{"formula": "Si₀.₈Sc₀.₂O₁.₉ on 4H-SiC", "xc": "dielectric-dependent PBE0", "remark": "a learned potential made the glass", "calculated band gap of the dielectric [eV]": 9.05}
{"formula": "Si₀.₈Ta₀.₂O₁.₂₈N₀.₅₅ on GaN", "xc": "dielectric-dependent PBE0", "remark": "a learned potential made the glass", "calculated band gap of the dielectric [eV]": 5.947}
{"formula": "HfₓZr₁₋ₓO₂ (x = 0.8) on 4H-SiC", "xc": "dielectric-dependent PBE0", "remark": "a learned potential made the glass", "calculated band gap of the dielectric [eV]": 6.065}